compound, space group, theory, result
cubic niobium-tin, -, LDA, cell volume (Z = 2) 142.5 Å³; volume per atom 17.82 Å³
Sc2Pd2ZnAu, Amm2, PBEsol, volume of the conventional unit cell 199.9 Å³; number of atoms in the cell 12